Crystal	Symmetry	Case	Theory	Remark	Result	experiment
MgRh4Ga3	R-3m	-	r2SCAN	-	energy above the hull (EAH) 0.0 meV per atom; E_coh 4.78 eV atom⁻¹; D(EF) 0.19 per eV per atom; band value of the electronic specific heat coefficient 3.52 mJ/(mol K²); mass per unit volume 9.79 g cm⁻³	-
Sc4As2S3	Immm	-	PET-MAD, harmonic, on a structure that the potential relaxed and DFT didn't	-	first phononic band gap edge ratio from a machine-learned interatomic potential (upper/lower, 1 when there is no gap) 1; zero-point vibrational energy (ZPVE) from a machine-learning interatomic potential 37.2 meV per atom; S_vib (298 K, MLIP) 257.4 J/(mol K)	-
VCrB4	Pmma	-	PBEsol+DMFT	-	coefficient of the T-linear term in the electronic heat capacity 25.026 mJ/(mol K²)	-
Pd-Ag-Au compound PdAg2Au	P4/mmm	-	r2SCAN	-	energy above the hull (EAH) 0.0 meV per atom; E_coh 3.43 eV atom⁻¹; D(EF) 0.28 per eV per atom; band value of the electronic specific heat coefficient 2.60 mJ/(mol K²); mass per unit volume 12.94 g cm⁻³; SOC-corrected formation energy -0.116 eV atom⁻¹	-
Ti3Ga	Pm-3n	-	r2SCAN	-	energy above the hull (EAH) 12 meV per atom; D(EF) 1.15 per eV per atom; band value of the electronic specific heat coefficient 10.80 mJ/(mol K²); mass per unit volume 5.46 g cm⁻³	-
Mn	Pm-3n	-	PBEsol+DMFT	-	coefficient of the T-linear term in the electronic heat capacity 7.964 mJ/(mol K²)	Mn (phase not stated): Sommerfeld coefficient = 13.8 mJ/(mol K²) (2 to 4 K)
SrNbO3	R-3c	(11-20) surface, 5.7 Å film	PBEsol+DMFT	-	coefficient of the T-linear term in the electronic heat capacity 14.205 mJ/(mol K²)	-
Pd4Zn3In2	C2/m	-	r2SCAN	-	energy above the hull (EAH) 81 meV per atom; E_coh 3.33 eV atom⁻¹; D(EF) 0.27 per eV per atom; band value of the electronic specific heat coefficient 5.85 mJ/(mol K²); mass per unit volume 10.05 g cm⁻³	-
V-Fe-Co-Zn compound VFeCoZn	F-43m	-	PBEsol+DMFT	-	coefficient of the T-linear term in the electronic heat capacity 2.412 mJ/(mol K²)	-
Hf-Zn-In compound Hf2ZnIn	P4/mmm	-	r2SCAN	-	energy above the hull (EAH) 63 meV per atom; E_coh 4.35 eV atom⁻¹; D(EF) 0.69 per eV per atom; band value of the electronic specific heat coefficient 6.52 mJ/(mol K²); mass per unit volume 11.38 g cm⁻³; SOC-corrected formation energy -0.203 eV atom⁻¹	-
Nb-W compound Nb4W	I4/m	-	PBEsol+DMFT	-	coefficient of the T-linear term in the electronic heat capacity 15.305 mJ/(mol K²)	-
Sr-Ag-Al compound SrAg4Al9	I4/mcm	-	r2SCAN	-	energy above the hull (EAH) 37 meV per atom; E_coh 3.36 eV atom⁻¹; D(EF) 0.40 per eV per atom; band value of the electronic specific heat coefficient 13.2 mJ/(mol K²); mass per unit volume 4.89 g cm⁻³	-
amorphous Si67Al33 oxide	-	-	r2SCAN+rVV10	a learned potential made the glass	S_vib(300 K) 1.71 k_B per atom; zero-point energy (ZPE) 100 meV per atom	-
PdAlO2 (palladium aluminum oxide)	P6_3/mmc	in the unit cell of PdGaO2	PBEsol+DMFT	-	coefficient of the T-linear term in the electronic heat capacity 1.740 mJ/(mol K²)	-
La6Cu7ScO14 (lanthanum copper scandium oxide)	R-3	-	r2SCAN, quasi-harmonic to first order, at constant pressure, with the electrons' part, if any	-	r2SCAN isobaric heat capacity at 300 K 585 J/(mol K)	-
Zr-Ti-Mn-Ru compound ZrTiMnRu	F-43m	-	PBEsol+DMFT	-	coefficient of the T-linear term in the electronic heat capacity 15.248 mJ/(mol K²)	-